Simulation summary

zirconium-nitrogen glass (63 at.% Zr and 37 at.% N) was studied in DFT (r2SCAN) (remark: a learned potential made the glass; some cells are partly ordered; this method failed its lab check), where its κ_total(600 K) equals 6.24 W/(m·K).
amorphous W59Mo33Ta8 was studied in DFT (r2SCAN) (remark: a learned potential made the glass; some cells are partly ordered; this method failed its lab check), where its κ_total(600 K) equals 12.5 W/(m·K).